[GGA-PBEsol] ZrGaSe (space group P4/nmm): resistivity times mean free path, ρλ (along c) = 30.53 10⁻¹⁶ Ω m²
[GGA-PBEsol] Ga2 La1 (space group I4₁/amd): resistivity times mean free path, ρλ (along c) = 16.51 10⁻¹⁶ Ω m²
[GGA-PBEsol] CaZrPt2 (space group P4/mmm): resistivity times mean free path, ρλ (along c) = 12.56 10⁻¹⁶ Ω m², Poisson's ratio (Hill average) = 0.330, longitudinal speed of sound in a polycrystal = 3.772 km/s, transverse speed of sound in a polycrystal = 1.899 km/s, elastic Debye temperature = 234.1 K
[r²SCAN] Ca1 Ge2 Mg1 Pt1 (space group I-4m2): resistivity times mean free path, ρλ (along c) = 22.58 10⁻¹⁶ Ω m²
[r²SCAN] Ti2SiSb3 (space group P-4m2): resistivity times mean free path, ρλ (along c) = 101.4 10⁻¹⁶ Ω m²
[r²SCAN] AuInGa2 (space group P4/mmm), on the lattice of AuInSn2: resistivity times mean free path, ρλ (along c) = 12.27 10⁻¹⁶ Ω m²
[r²SCAN] Ag1 La1 Sb1 (space group P6₃/mmc): resistivity times mean free path, ρλ (along c) = 14.06 10⁻¹⁶ Ω m²